Simulation summary

Task: estimate the r2SCAN+rVV10 result for PbReO4Cl (Pmn21, #31).
Answer: conventional cell volume (Z = 2) 232.7 Å³

Task: estimate the DFT (r2SCAN) result for the Ba-Rh compound BaRh (P63/mmc, #194).
Answer: conventional cell volume 119.9 Å³, number of atoms in the cell 4 and volume per atom 29.98 Å³

Task: estimate the DFT (r2SCAN) result for TiAgB (titanium silver boride) (P-3m1, #164).
Answer: conventional cell volume (6 atoms) 78.78 Å³

Task: estimate the hybrid DFT (HSE06) result for Pb2ScBiO6 (lead scandium bismuth oxide) (R-3, #148).
Answer: conventional cell volume (hexagonal axes) 422.8 Å³ and number of atoms in the cell 30

Q: What does PET-OMat-S (machine-learned potential) give for ordered Cs0.5Rb0.5H (P4/mmm, #123)?
A: The conventional cell volume (4 atoms) is 105.4 Å³.

Task: estimate the DFT-LDA result for molybdenum mononitride (I4/mmm, #139).
Answer: conventional cell volume 89.57 Å³, number of atoms in the cell 8 and volume per atom 11.20 Å³

Task: estimate the DFT (r2SCAN) result for MgNi2P2 (magnesium nickel phosphide) (I4/mmm, #139).
Answer: conventional cell volume 131.0 Å³ and number of atoms in the cell 10

Q: What does SevenNet-0 (machine-learned potential) give for Mg3Hf2O7 (magnesium hafnium oxide) (Cmc21, #36)?
A: The conventional cell volume (48 atoms) is 553.9 Å³.